Simulation summary

| crystal | space group | system | functional | lowest Γ-point phonon frequency excluding acoustic modes (imaginary reported as negative) [cm-1] |
|---|---|---|---|---|
| CuAu-ordered copper aluminum diselenide | No. 115 | +1.6% uniaxial strain along [110], other dimensions held | LDA | 47.04 |
| SiGe7 | No. 115 | -3% uniaxial strain along [110], other dimensions held | PBEsol | 64.64 |
| InB3Sb2As2 | No. 38 | - | PBEsol | 30.27 |
| RuCaO4 | No. 88 | +1% biaxial strain in the (001) plane | HSE06 | 95.60 |